DFT results

BP in P63/mmc
functional: optB88-vdW
unit-cell volume (Z = 2): 65.00 Å³

hexagonal SnNi₃
functional: LDA
unit cell volume: 96.44 Å³
number of formula units Z: 2

Cs2CrVF10 in Pmc21
functional: PBE+U
volume of the conventional unit cell (28 atoms): 525.0 Å³

AuAg₄Pd₃ in Immm
functional: r2SCAN
unit cell volume (Z = 2): 262.9 Å³
volume per atom: 16.43 Å³

Cs2SnCl4Br2 in I4/mmm
functional: PBEsol
volume of the conventional unit cell (18 atoms): 582.1 Å³

TlHF₂ in R3̄m
functional: PET-MAD-S 1.6 (machine-learned potential)
cell volume V (hexagonal axes): 232.1 Å³
number of formula units Z: 3

Ca₄S₃ in R3̄m
functional: SevenNet-0 (machine-learned potential)
unit cell volume (hexagonal axes): 563.9 Å³
number of atoms in the cell: 21

V₂CrCl₆ in Pc
functional: r²SCAN+U+rVV10
unit-cell volume (Z = 2): 388.6 Å³

delafossite silver aluminate in R3̄m
functional: r2SCAN
volume of the unit cell (hexagonal axes): 132.1 Å³
number of formula units Z: 3

Rh₃Gd₂Si₅ in Ibam
functional: PBE+U
conventional cell volume (40 atoms): 669.6 Å³
volume per atom: 16.74 Å³

AgYCaSrSe₄ in P2/m
functional: HSE06
unit cell volume (Z = 1): 210.9 Å³

spinel mercury chromium sulfide
functional: HSE06+D3
remark: D3 may have made this false
cell volume (56 atoms): 1055 Å³